{"formula": "tetragonal Ce₄FeBi₂", "sg": "I4/mmm", "xc": "r²SCAN+rVV10", "Re(ε) at 633 nm": 12, "imaginary dielectric function ε2(633 nm)": 15}
{"formula": "tetragonal MoFe₂Ni", "sg": "P4/mmm", "xc": "r²SCAN", "Re(ε) at 633 nm": 2.1, "imaginary dielectric function ε2(633 nm)": 47}
{"formula": "YNiGa6", "sg": "P4/mmm", "xc": "r²SCAN", "Re(ε) at 633 nm": 0.62, "imaginary dielectric function ε2(633 nm)": 26}
{"formula": "La4RhIrAu2", "sg": "P2/m", "xc": "r²SCAN", "Re(ε) at 633 nm": -7.7, "imaginary dielectric function ε2(633 nm)": 19}
{"formula": "hexagonal ScAuZn", "sg": "P6̄2m", "xc": "r²SCAN", "Re(ε) at 633 nm": -8.3, "imaginary dielectric function ε2(633 nm)": 28}
{"formula": "Y2Zr3Ir2", "sg": "C2/m", "xc": "r²SCAN", "Re(ε) at 633 nm": -0.03, "imaginary dielectric function ε2(633 nm)": 19}
{"formula": "trigonal WMo₃Te₂Se₄S₂", "sg": "P3m1", "xc": "r²SCAN+rVV10", "Re(ε) at 633 nm": 21, "imaginary dielectric function ε2(633 nm)": 8.3}
{"formula": "La4IrPSe2", "sg": "P2/m", "xc": "r²SCAN+rVV10", "Re(ε) at 633 nm": 9.8, "imaginary dielectric function ε2(633 nm)": 2.9}
{"formula": "tetragonal LaPt₂Sb₂", "sg": "P4/nmm", "xc": "r²SCAN", "Re(ε) at 633 nm": 2.4, "imaginary dielectric function ε2(633 nm)": 18}
{"formula": "monoclinic CuSnO(AsO₄)", "sg": "C2/c", "xc": "r²SCAN", "Re(ε) at 633 nm": 3.4, "imaginary dielectric function ε2(633 nm)": 1.1}
{"formula": "monoclinic Ca₃Pd₂P₄", "sg": "C2/m", "xc": "r²SCAN", "Re(ε) at 633 nm": 7.1, "imaginary dielectric function ε2(633 nm)": 8.3}
{"formula": "Y2Sc", "sg": "I4/mmm", "xc": "r²SCAN", "Re(ε) at 633 nm": -0.41, "imaginary dielectric function ε2(633 nm)": 14}
{"formula": "LaGa3Ge", "sg": "Cmcm", "xc": "r²SCAN", "Re(ε) at 633 nm": -2.4, "imaginary dielectric function ε2(633 nm)": 32}
{"formula": "tetragonal ScRuGa₅", "sg": "P4/mmm", "xc": "r²SCAN", "Re(ε) at 633 nm": 0.05, "imaginary dielectric function ε2(633 nm)": 17}
{"formula": "orthorhombic MgAg₃ZnAl", "sg": "Cmcm", "xc": "r²SCAN", "Re(ε) at 633 nm": -16, "imaginary dielectric function ε2(633 nm)": 19}
{"formula": "hexagonal Zr₃Cu₃Al₂", "sg": "P6₃/mcm", "xc": "r²SCAN", "Re(ε) at 633 nm": 0.71, "imaginary dielectric function ε2(633 nm)": 31}
{"formula": "orthorhombic Er₂AlSi₂", "sg": "Immm", "xc": "r²SCAN", "Re(ε) at 633 nm": 5.8, "imaginary dielectric function ε2(633 nm)": 20}
{"formula": "orthorhombic Y₃Ga", "sg": "Immm", "xc": "r²SCAN", "Re(ε) at 633 nm": 2.4, "imaginary dielectric function ε2(633 nm)": 19}
{"formula": "monoclinic Y₃Cu₄Si₂", "sg": "C2/m", "xc": "r²SCAN", "Re(ε) at 633 nm": -7.9, "imaginary dielectric function ε2(633 nm)": 12}
{"formula": "monoclinic CaIr₃P₂", "sg": "C2/m", "xc": "r²SCAN", "Re(ε) at 633 nm": 7.9, "imaginary dielectric function ε2(633 nm)": 19}
{"formula": "monoclinic Y₆BiP₃Se₂", "sg": "C2/m", "xc": "r²SCAN", "Re(ε) at 633 nm": 6.3, "imaginary dielectric function ε2(633 nm)": 5.2}
{"formula": "tetragonal SrRh₄Sb₂", "sg": "P4₂/mnm", "xc": "r²SCAN", "Re(ε) at 633 nm": -7.7, "imaginary dielectric function ε2(633 nm)": 25}
{"formula": "orthorhombic NdZn₃", "sg": "Pnma", "xc": "r²SCAN", "Re(ε) at 633 nm": -0.57, "imaginary dielectric function ε2(633 nm)": 23}
{"formula": "monoclinic Ni₃Te₄Se₂", "sg": "C2/m", "xc": "r²SCAN", "Re(ε) at 633 nm": -9.2, "imaginary dielectric function ε2(633 nm)": 24}